perovskite AlTi3N | DFT (r2SCAN) (remark: has imaginary modes; without LO-TO splitting) | ω_max(Γ): 640 cm-1